[r²SCAN] cubic Na2ZnH4 [#227]: magnetic moment = 0.00 μB/atom
[HSE] trigonal Mg2Al2Se5 [#164]: calculated least direct gap = 2.14 eV